formula & space group & case & method & result \\
\hline
orthorhombic MgPt$_{3}$O$_{6}$ & No. 65 & - & r2SCAN shifted to the HSE06 gap & calculated absorption edge offset above E$_{g}$ 0.19 eV; optical absorption edge at 10 μm⁻¹ (direct transitions only) 1.74 eV; absorption coefficient at 589 nm from direct transitions 8.0 per μm; ideal PCE at 0.5 μm absorber thickness (direct transitions only) 27.5 % \\
tetragonal Mg$_{3}$La$_{4}$Ge & No. 123 & (110) surface plane, 11.1 Å film & r²SCAN & density of electronic states g(E) within roughly 0.2 eV on either side of the Fermi level 0.835 states/eV per atom \\
orthorhombic Sr$_{2}$Pt$_{9}$Al$_{16}$ & No. 71 & - & r²SCAN & width of the photon-energy range with hyperbolic dispersion 0.00 eV; interband ε$_{2}$ averaged over 800–2500 nm 37 \\
tetragonal AgCuHgSiS$_{4}$ & No. 82 & P replacing Si (P$_{\mathrm{Si}}$) & r2SCAN with HSE06 band edges & E(+1/0) - E$_{VBM}$ 1.45 eV; E$_{CBM}$ - E(+1/0) 0.01 eV \\